First-principles data

Formula & Space group & Method & Result \\
\hline
HgZn2Te3 & Cc & HSE06+D3 & unit cell volume (Z = 4) 703.9 Å³ \\
Al2Ti2O7 & C2/m & DFT-r2SCAN & cell volume 243.1 Å³; number of atoms in the cell 22 \\
BiPbP12 & P-1 & rev-vdW-DF2 & unit cell volume 288.0 Å³; number of atoms in the cell 14; volume per atom 20.57 Å³ \\
Cu3NbSe2S2 & Cmm2 & HSE06+D3 & volume of the unit cell 329.9 Å³; number of formula units Z 2 \\
La2NiZnO6 & R-3 & CHGNet 0.3.0 (machine-learned potential) & conventional cell volume (hexagonal axes) 356.4 Å³; number of atoms in the cell 30 \\
ScTiFeCo3 & P63/mmc & DFT-PBE & conventional cell volume 314.9 Å³; number of formula units Z 4 \\
Sr2SbBr & R-3m & DFT-r2SCAN & unit cell volume (hexagonal axes, 12 atoms) 444.0 Å³ \\
SrCoZn2Al2 & Pmma & DFT-PBE & conventional cell volume 229.7 Å³; number of formula units Z 2 \\
FeCo2Ni & I4/mmm & DFT-PBEsol & volume of the unit cell 84.57 Å³; number of formula units Z 2 \\
AgPb & P4/mmm & DFT-PBEsol & volume of the conventional unit cell 45.74 Å³; number of atoms in the cell 2 \\
Ti4GaGe3Sb3Te & P-4m2 & DFT-PBEsol & cell volume V 442.8 Å³; number of formula units Z 2 \\
Ta2Pt2In & I4/mmm & DFT-HSE06 & unit cell volume (10 atoms) 177.6 Å³ \\
PdGe2Si21O48 & C2 & DFT-r2SCAN & conventional cell volume (Z = 2) 1858 Å³; volume per atom 12.90 Å³ \\
Cd2SeTe & R3m & r²SCAN+D4 & volume of the conventional unit cell (hexagonal axes) 380.0 Å³; number of formula units Z 3 \\
TiMo3N4 & P63/mmc & MACE-MPA-0 (machine-learned potential) & volume of the conventional unit cell (Z = 2) 159.7 Å³ \\
LiZn2GaO4 & I-42m & DFT-PBEsol & cell volume V 181.0 Å³; number of atoms in the cell 16 \\
Sr24HfGe7O40 & Imm2 & r²SCANh & unit-cell volume 2147 Å³; number of formula units Z 2 \\
CuBe2BS4 & I-4 & DFT-r2SCAN & volume of the conventional unit cell (Z = 2) 228.8 Å³ \\
AlB2-type NbB2 & - & DFT-PBE & unit cell volume (Z = 1) 27.74 Å³; volume per atom 9.248 Å³ \\
hexagonal close-packed La & - & DFT-r2SCAN & unit-cell volume (2 atoms) 76.00 Å³ \\
BiInSb2Se6 & Imm2 & DFT-PBEsol & cell volume 508.7 Å³; number of atoms in the cell 20 \\
LaPt & Cmcm & B3LYP & unit cell volume (Z = 4) 213.8 Å³ \\
CeIr3B & Pm-3m & MACE-MPA-0 (machine-learned potential) & volume of the conventional unit cell (5 atoms) 77.59 Å³ \\
CuAu5Zn8 & I-4 & DFT-r2SCAN & volume of the unit cell 444.9 Å³; number of formula units Z 2 \\
RhNi2Cu2Al5 & P4mm & PET-OMat-S (machine-learned potential) & unit cell volume (Z = 1) 128.1 Å³ \\
Ta4Hf3NbC4 & P1 & DFT-PBEsol & volume of the unit cell (12 atoms) 172.6 Å³; volume per atom 14.38 Å³ \\
α-BeCl2 & - & PET-OMAD-S+D3(BJ) (machine-learned potential) & unit cell volume 248.8 Å³; number of formula units Z 4 \\
MnS & R-3m & DFT-PBEsol & unit-cell volume (hexagonal axes) 95.66 Å³; number of atoms in the cell 6 \\
Ir3Ga2Sn2 & I4/mmm & DFT-r2SCAN & unit-cell volume (14 atoms) 234.4 Å³; volume per atom 16.74 Å³ \\
YBiO2Se & Cmcm & HSE03+SOC & conventional cell volume 357.7 Å³; number of formula units Z 4; volume per atom 17.89 Å³ \\
In6As3SbP2 & P31m & DFT-r2SCAN & cell volume V 342.2 Å³; number of formula units Z 1; volume per atom 28.52 Å³ \\
Nb2VCr & Cmmm & DFT-HSE06 & unit cell volume (Z = 2) 120.1 Å³ \\